orthorhombic Ca$_2$SiS$_4$ (Pnma), S interstitial (S$_\text{i}$), at the allowed chemical potentials that minimize its formation energy; r²SCAN with HSE06 band edges; formation energy E$_f$ of the defect with charge +2 for a Fermi level at the top of the valence band: -0.44 eV; formation energy E$_f$ of the defect with charge +1 for a Fermi level at the top of the valence band: 0.13 eV; formation energy E$_f$ of the defect with charge 0 for a Fermi level at the top of the valence band: 0.95 eV; formation energy E$_f$ of the defect with charge -1 for a Fermi level at the top of the valence band: 3.86 eV; formation energy E$_f$ of the defect with charge -2 for a Fermi level at the top of the valence band: 6.16 eV